Calculated properties

We ran r²SCAN on Ag2IrMg2Li in P-3m1, #164 and found that its total spin moment per formula unit is 0.00 μB. When Zn4P6ON12 in I-43m, #217 is calculated with r²SCAN+rVV10, the net moment is 0.00 μB/formula unit. When Hf19C12Te5 in P-62m, #189 is calculated with r²SCAN, the magnetic moment is 0.00 μB/formula unit. When RbIn4Br5 in P4/mmm is calculated with r²SCAN+rVV10, the total spin moment per formula unit is 0.00 μB. We ran r²SCAN+rVV10 on Pb(OH)Cl in C2/m and found that its net moment per formula unit is 0.00 μB. We ran HSEsol on BeCu2SiTe4 in I-4, #82 and found that its total magnetization per formula unit is 0.00 μB. When beta-InSe in P63/mmc is calculated with r²SCAN+rVV10, the net magnetic moment is 0.00 μB per formula unit. When AlFe8Nb3 in P3m1, #156 is calculated with r²SCAN, the total spin moment is 0.00 μB per formula unit.